First-principles data

Formula; Symmetry; Method; Result
cubic Ca6SiGeO2; Fm-3m, cubic; MACE-MPA-0+D3(BJ) (machine-learned potential); "Hill-averaged shear modulus GH 46.87 GPa; E_Hill 112.6 GPa; highest zone-center phonon frequency of the computed cell 366.5 1/cm; VRH Poisson's ratio 0.201; isotropic aggregate VP 6.511 km s⁻¹; isotropic aggregate VS 3.982 km s⁻¹"
tetragonal Ca6NiAu5; P4/mmm, tetragonal; r²SCAN; calculated energy gap 0.00 eV